Calculated properties

Formula & Space group & Theory & Result & lab value \\
\hline
Ru₂BaO₆ & P3̄1m & r²SCAN+rVV10 & maximum magnetic moment on an individual atom 1.38 μ_B; spontaneous magnetization 0.00 T; E(lowest non-FM order) − E(FM) -255 meV per magnetic atom & - \\
Mn₃Ba₂As₄ & P2₁/m & DFT (r2SCAN) & maximum magnetic moment on an individual atom 3.96 μ_B; spontaneous magnetization 0.00 T; E(lowest non-FM order) − E(FM) -434 meV per magnetic atom & - \\
CrLiS₂ & I4₁/amd & r²SCAN+rVV10 & maximum magnetic moment on an individual atom 2.73 μ_B; spontaneous magnetization 0.00 T; E(lowest non-FM order) − E(FM) -13 meV per magnetic atom & CrLiS2 (phase not stated): ordered moment = 2.26 μB (for Cr, 4.2 K) \\
AuFe₂CsO₅ & Pmma & r²SCAN+U & maximum magnetic moment on an individual atom 3.59 μ_B; spontaneous magnetization 0.00 T; E(lowest non-FM order) − E(FM) -336 meV per magnetic atom & - \\
VTiLa₂O₆ & R3̄ & DFT (r2SCAN) & maximum magnetic moment on an individual atom 1.86 μ_B; spontaneous magnetization 0.00 T; E(lowest non-FM order) − E(FM) -41.3 meV per magnetic atom & - \\
CoZr₂Hf₃Sb₃ & P6₃/mcm & r²SCAN+rVV10 & maximum magnetic moment on an individual atom 1.10 μ_B; spontaneous magnetization 0.00 T; abs(P(EF)) 0.0 %; E(lowest non-FM order) − E(FM) -25.4 meV per magnetic atom & - \\
UThS₃ & Pnma & DFT (PBE) & maximum magnetic moment on an individual atom 2.32 μ_B; spontaneous magnetization 0.00 T; abs(P(EF)) 0.0 %; E(lowest non-FM order) − E(FM) -11 meV per magnetic atom & - \\
B2 NbRu & Pm-3m & DFT (r2SCAN) & maximum magnetic moment on an individual atom 0.43 μ_B; spontaneous magnetization 0.18 T; abs(P(EF)) 50 %; E(lowest non-FM order) − E(FM) 17 meV per magnetic atom & - \\
Mn₃CoTe₄ & I4̄2m & r²SCAN+rVV10 & maximum magnetic moment on an individual atom 4.22 μ_B; spontaneous magnetization 0.10 T & - \\
Ti2Fe3Si & R-3m & DFT (r2SCAN) & maximum magnetic moment on an individual atom 2.16 μ_B; spontaneous magnetization 0.61 T; abs(P(EF)) 39 % & - \\
Mn₂Na₂Cl₇ & C2/m & r²SCAN+U & maximum magnetic moment on an individual atom 4.16 μ_B; spontaneous magnetization 0.40 T; E(lowest non-FM order) − E(FM) 1 meV per magnetic atom & - \\
InMnRh₂ & Fm3̄m & DFT (r2SCAN) & maximum magnetic moment on an individual atom 4.03 μ_B; spontaneous magnetization 0.00 T; abs(P(EF)) 0.0 %; E(lowest non-FM order) − E(FM) -14 meV per magnetic atom & - \\